crystal & symmetry & functional & result \\
\hline
AgGaSTe & Cc & HSEsol & volume of the conventional unit cell 400.2 Å³; number of formula units Z 4 \\
Ga₂O₅Sr₂ & Pbca & r2SCAN & unit cell volume (72 atoms) 1031 Å³ \\
hexagonal magnesium boron nitride & - & optB88-vdW & unit-cell volume 178.5 Å³; number of atoms in the cell 14 \\
K2SnSeTe & P21/m & PET-OMAD-S (machine-learned potential) & conventional cell volume (Z = 2) 383.4 Å³; volume per atom 38.34 Å³ \\